Simulation summary

Ba₂CuScO₄ (P4/mmm) by r²SCAN -> unit cell volume 135.8 Å³, number of formula units Z 1